{"compound": "CdPbS₂", "space_group": "P4̄m2, No. 115", "method": "MS2", "volume of the conventional unit cell (Z = 1) [Å³]": 120.7}